DFT results

## Ra2SbCl [R-3m]
r2SCAN+rVV10 results
in-plane electron effective mass m*_ab: 0.45 m_e
effective electron mass in the c direction: 0.40 m_e

## C14H14N4O6 [P-1]
r2SCAN+rVV10 results
electron effective mass along an axis tilted 11 degrees from [110]: 1.4 m_e
electron effective mass along an axis tilted 13 degrees from [1−10]: 2.9 m_e
electron effective mass at 11° from the normal to the ab plane: 12 m_e

## C5H9ErN2O8 [C2221, orthorhombic]
r2SCAN+rVV10 results
effective electron mass in the c direction: 2.9 m_e
m_e* along a: 8.0 m_e

## Hg3GeTe2F6 [P-3m1, trigonal]
r2SCAN+rVV10 results
in-plane electron effective mass m*_ab: 0.66 m_e
effective electron mass in the c direction: 0.38 m_e

## LaVN3 [P1]
r2SCAN results
electron effective mass along an axis tilted 28 degrees from [110]: 1.3 m_e
m_e* (8° from [001]): 1.9 m_e
electron effective mass along an axis tilted 24 degrees from [1−10]: 4.0 m_e

## Bi2SrO4 [C2/m, monoclinic]
r2SCAN+rVV10 results
electron effective mass along the b axis: 0.26 m_e
m_e* (2° from [001]): 0.48 m_e
electron effective mass at 2° from the normal to the bc plane: 4.7 m_e

## Sr8AuAs5 [I-4]
r2SCAN+rVV10 results
in-plane electron effective mass m*_ab: 4.0 m_e
effective electron mass in the c direction: 1.5 m_e

## NbZnF6 [C2/m, monoclinic]
r2SCAN results
electron effective mass at 8° from the normal to the ab plane: 21 m_e
electron effective mass along the b axis: 27 m_e
electron mass 8° off the a-axis: 44 m_e

## AcHgK2F8 [P-1, triclinic]
r2SCAN results
m_e* (10° from [001]): 15 m_e
electron effective mass at 10° from the normal to the bc plane: 24 m_e

## Mn(BH4)2 [I41/acd]
r2SCAN results
in-plane electron effective mass m*_ab: 3.0 m_e
effective electron mass in the c direction: 2.2 m_e

## CdCuIrH6 [C2, monoclinic]
r2SCAN results
electron effective mass along the b axis: 0.29 m_e
electron effective mass at 19° from the normal to the ab plane: 0.69 m_e
electron mass 19° off the a-axis: 2.4 m_e

## ZrPaCrO6 [P-31c, trigonal]
r2SCAN+U results
in-plane electron effective mass m*_ab: 2.2 m_e
effective electron mass in the c direction: 2.1 m_e

## TaBiO4 [Cm, monoclinic]
r2SCAN results
effective electron mass in the c direction: 0.46 m_e
electron effective mass along the b axis: 0.57 m_e
electron effective mass perpendicular to the bc plane: 7.5 m_e

## CsEr2Cu3S5 [Cmcm]
r2SCAN results
m_e* along a: 0.30 m_e
effective electron mass in the c direction: 2.0 m_e
electron effective mass along the b axis: 2.6 m_e

## VRhKS3 [P21/m, monoclinic]
r2SCAN results
electron effective mass along the b axis: 3.2 m_e
electron effective mass at 7° from the normal to the ab plane: 3.8 m_e
electron mass 7° off the a-axis: 18 m_e

## HgSnCl2 [R-3m]
r2SCAN+rVV10 results
in-plane electron effective mass m*_ab: 0.39 m_e
effective electron mass in the c direction: 0.77 m_e

## C9H4Ag2N2O3 [C2/c, monoclinic]
r2SCAN+rVV10 results
electron effective mass along an axis tilted 8 degrees from [10−1]: 0.56 m_e
electron effective mass along an axis tilted 27 degrees from [101]: 0.95 m_e

## MnCuCsCl5 [C2/c, monoclinic]
r2SCAN+U+rVV10 results
electron effective mass along an axis tilted 11 degrees from [101]: 1.3 m_e
electron effective mass along the b axis: 1.7 m_e
electron effective mass along an axis tilted 3 degrees from [10−1]: 4.6 m_e

## C10H8ClN [Pca21, orthorhombic]
r2SCAN+rVV10 results
electron effective mass along the b axis: 1.9 m_e
effective electron mass in the c direction: 14 m_e
m_e* along a: 41 m_e

## AuAgBaGeS4 [C2, monoclinic]
r2SCAN+rVV10 results
electron effective mass along an axis tilted 5 degrees from [10−1]: 0.38 m_e
electron effective mass along the b axis: 0.43 m_e
electron effective mass along an axis tilted 21 degrees from [101]: 0.51 m_e

## Be2BiCsCl8 [R-3, rhombohedral]
r2SCAN+rVV10 results
in-plane electron effective mass m*_ab: 3.3 m_e
effective electron mass in the c direction: 7.4 m_e

## NbCaF6 [P-1, triclinic]
r2SCAN results
m_e* (18° from [001]): 6.0 m_e
electron effective mass m* along a direction tilted 12° from the reciprocal axis b*: 6.1 m_e
electron mass 15° off the a-axis: 6.4 m_e

## La7Br12Cl [R-3]
r2SCAN+rVV10 results
in-plane electron effective mass m*_ab: 5.8 m_e
effective electron mass in the c direction: 0.63 m_e

## CdFr2Br2Cl2 [I4/mmm, tetragonal]
r2SCAN+rVV10 results
in-plane electron effective mass m*_ab: 0.43 m_e
effective electron mass in the c direction: 0.53 m_e